{"compound": "Mo3Ni", "space_group": "Pm-3n", "method": "OFR2", "volume of the conventional unit cell (8 atoms) [Å³]": 113.6, "volume per atom [Å³]": 14.20}
{"compound": "Na3PO4", "space_group": "I-43m", "method": "DFT-r2SCAN", "unit cell volume [Å³]": 189.3, "number of formula units Z": 2}
{"compound": "VWC2", "space_group": "Imm2", "method": "DFT-PBEsol", "unit cell volume [Å³]": 77.75, "number of atoms in the cell": 8}
{"compound": "C16H24Cl4CuN2", "space_group": "C2", "method": "rVV10", "unit cell volume (Z = 2) [Å³]": 992.6}